{"compound": "Sr₇Mg₁₆PdO₂₄", "space_group": "Fmm2", "method": "PBE0", "theoretical energy gap [eV]": 4.52}
{"compound": "Ba₂TaGeO₆", "space_group": "P4/mmm", "system": "lattice fixed to that of Ba₂TaSnO₆", "method": "optB86b-vdW", "theoretical energy gap [eV]": 0.00}
{"compound": "ScNiP", "space_group": "Pnma", "system": "(001) surface, thickness t = 7.0 Å", "method": "r2SCAN", "theoretical energy gap [eV]": 0.00}
{"compound": "BaCaTi2O6", "space_group": "Pmm2", "system": "on the lattice of BaSrTi2O6", "method": "GW (G0W0 from PBE)", "theoretical energy gap [eV]": 4.01}
{"compound": "ordered Cd₀.₇₅Zn₀.₂₅Se", "space_group": "P4̄3m", "system": "lattice fixed to that of Cd₃ZnS₄", "method": "HSE06", "theoretical energy gap [eV]": 2.13}
{"compound": "ordered MgSe₀.₇₅S₀.₂₅", "space_group": "R3m", "method": "HSE06", "theoretical energy gap [eV]": 3.69}
{"compound": "Li4Ni3Sn3Sb2O16", "space_group": "Cm", "method": "r2SCAN+U", "theoretical energy gap [eV]": 1.30}
{"compound": "delafossite YCuO₂", "space_group": "R3̄m", "experimental value": "YCuO2 (phase not stated): optical gap = 3.5 eV", "method": "DD-r2SCANH", "theoretical energy gap [eV]": 4.48}
{"compound": "HgCd₂O₃", "space_group": "R3̄m", "method": "HSE06", "theoretical energy gap [eV]": 1.31}
{"compound": "RbKCu₄Cl₄I₂", "space_group": "Pm", "system": "+1.5% (100) biaxial strain", "method": "r2SCAN0", "theoretical energy gap [eV]": 4.40}
{"compound": "CdHgSTe", "space_group": "Cm", "system": "+1.2% shear strain between [010] and [001]", "method": "HSE12", "theoretical energy gap [eV]": 0.91}
{"compound": "Na₄SeO₅", "space_group": "I4", "method": "HSE06", "theoretical energy gap [eV]": 3.42}
{"compound": "Mg₄Se₃O", "space_group": "P4̄3m", "method": "r2SCAN0", "theoretical energy gap [eV]": 3.00}
{"compound": "Hf₂RuN₃", "space_group": "Immm", "method": "HSE06", "theoretical energy gap [eV]": 0.00}
{"compound": "Zr₂Ti₂N₃", "space_group": "C2/m", "system": "(110) surface, thickness t = 9.0 Å", "method": "r2SCAN", "theoretical energy gap [eV]": 0.00}
{"compound": "Rb₅AuPoO₂", "space_group": "P4/mmm", "method": "HSE06", "theoretical energy gap [eV]": 2.26}
{"compound": "ordered AlP₀.₅As₀.₅", "space_group": "Pmc2₁", "system": "under 2 GPa pressure", "method": "HSE06", "theoretical energy gap [eV]": 2.37}
{"compound": "Li₂UPuF₈", "space_group": "I4̄", "method": "HSE06", "theoretical energy gap [eV]": 1.62}
{"compound": "KRuHCl6", "space_group": "P-1", "method": "HSE06", "theoretical energy gap [eV]": 1.64}
{"compound": "KNaSmNbO₅", "space_group": "P4/nmm", "method": "HSE06", "remark": "4f levels left out", "theoretical energy gap [eV]": 4.96}
{"compound": "Ga₂AlBP₄", "space_group": "R3m", "system": "-1.5% (112̄0) biaxial strain", "method": "HSE12s", "theoretical energy gap [eV]": 1.55}
{"compound": "Ba2Rh3IrGe4", "space_group": "P-4m2", "method": "HSE06", "theoretical energy gap [eV]": 0.00}
{"compound": "InRhSbO6", "space_group": "P-31c", "method": "HSE06", "theoretical energy gap [eV]": 0.96}
{"compound": "WPt₄SSe₉", "space_group": "P3m1", "method": "rev-vdW-DF2", "theoretical energy gap [eV]": 0.00}